Calculated properties

At the DFT (r2SCAN) level, the ZnTe(001)/YB12 interface shows an areal energy density of the interface of 1.49 J/m2. At the DFT (r2SCAN) level, the SiGe(001)/WIr interface shows an areal energy density of the interface of 0.38 J/m2.